Simulation summary

tetragonal TaNi2(001)/cubic PbSe(100) junction / r2SCAN+rVV10 / shortest distance across 2.37 Å
hexagonal YSi2(10-10)/orthorhombic SrHfO3(010) junction / r2SCAN+rVV10 / shortest distance across 1.78 Å / interface dipole 1.36 eV
trigonal GeO2(10-10)/trigonal MgAl2C2(0001) junction / r2SCAN+rVV10 / shortest distance across 1.77 Å
monoclinic BiSe2(100)/cubic InAs(110) junction / r2SCAN+rVV10 / shortest distance across 2.61 Å
cubic TmAu(100)/rhombohedral ZnSnO3(11-20) junction / r2SCAN+rVV10 / shortest distance across 2.09 Å / interface dipole -1.24 eV
cubic Ir2P(110)/cubic RuSi(110) junction / r2SCAN+rVV10 / shortest distance across 2.27 Å / interface dipole -0.10 eV
P63/mmc Ta4AlC3(0001) on I4/mcm TlInSe2(100) / r2SCAN+rVV10 / shortest distance across 2.56 Å / interface dipole -0.10 eV
hexagonal CrSb(10-10)/cubic LiF(100) junction / r2SCAN+rVV10 / shortest distance across 3.13 Å / interface dipole 0.465 eV
hexagonal Mo2GaC(0001)/orthorhombic InGaN2(100) [wurtzite (11-20)] junction / r2SCAN+rVV10 / shortest distance across 2.08 Å / interface dipole 1.01 eV
cubic CoSi(110)/tetragonal NbO2(100) junction / r2SCAN+rVV10 / shortest distance across 1.67 Å / interface dipole 1.32 eV
orthorhombic PtSi(011)/hexagonal BaNiO3(10-10) junction / r2SCAN+rVV10 / shortest distance across 1.59 Å / interface dipole 2.38 eV
I4/mcm Ba3SiO5(112) on Fm-3m PbS(110) / r2SCAN+rVV10 / shortest distance across 2.15 Å / interface dipole -2.89 eV
P21/c MoO2(010) on R-3m B6O(0001) / r2SCAN+rVV10 / shortest distance across 1.39 Å / interface dipole 1.36 eV
orthorhombic Ni3B(011)/monoclinic AlNbO4(110) junction / r2SCAN+rVV10 / shortest distance across 1.84 Å / interface dipole 0.157 eV
tetragonal TaP(001)/orthorhombic Sb2Se3(100) junction / r2SCAN+rVV10 / shortest distance across 2.50 Å
cubic NiAl(110)/monoclinic Ga2O3(100) junction / r2SCAN+rVV10 / shortest distance across 1.94 Å / interface dipole 0.859 eV
cubic Al(110)/tetragonal BAsO4(100) junction / r2SCAN+rVV10 / shortest distance across 1.74 Å / interface dipole -1.10 eV
P63/m Ti3Se4(11-20) on Cmc21 Cs2Se3(110) / r2SCAN+rVV10 / shortest distance across 2.58 Å / interface dipole 1.31 eV
cubic LaPt2(100)/tetragonal NbAs(001) junction / r2SCAN+rVV10 / shortest distance across 2.58 Å
cubic PrMg(100)/orthorhombic Ca2SiO4(100) junction / r2SCAN+rVV10 / shortest distance across 2.50 Å / interface dipole 2.11 eV
Pm-3m ScPt3(110) on F-43m AlP(110) / r2SCAN+rVV10 / shortest distance across 2.24 Å / interface dipole 0.09 eV
tetragonal MnIr(110)/cubic BeTe(110) junction / r2SCAN+rVV10 / shortest distance across 2.23 Å / interface dipole 0.39 eV
F-43m BP(100) on C2/c GdNbO4(110) / r2SCAN+rVV10 / shortest distance across 1.36 Å / interface dipole 2.83 eV
P-62m SrAs(10-10) on Pn-3m Cu2O(110) / r2SCAN+rVV10 / shortest distance across 2.42 Å
Pbcn W2C(101) on P63mc InN(0001)A / r2SCAN+rVV10 / shortest distance across 1.92 Å / interface dipole -0.10 eV
tetragonal NbPd3(001)/tetragonal Cu2CdGeSe4(001) junction / r2SCAN+rVV10 / shortest distance across 2.55 Å / interface dipole -0.22 eV
cubic Ba3SnO(100)/cubic NaCl(100) junction / r2SCAN+rVV10 / shortest distance across 2.60 Å / interface dipole 0.892 eV
orthorhombic ZrPtGe(001)/monoclinic Y2SiO5(10-1) junction / r2SCAN+rVV10 / shortest distance across 2.19 Å / interface dipole 0.669 eV
Fm-3m Au(110) on P42/mnm Bi2MgO6(110) / r2SCAN+rVV10 / shortest distance across 2.12 Å / interface dipole -1.81 eV
orthorhombic ZrSi2(010)/orthorhombic PdSi(011) junction / r2SCAN+rVV10 / shortest distance across 2.48 Å
tetragonal Fe2B(101)/tetragonal MnPt(001) junction / r2SCAN+rVV10 / shortest distance across 2.24 Å
P42/mnm TaO2(100) on F-43m GaAs(110) / r2SCAN+rVV10 / shortest distance across 1.98 Å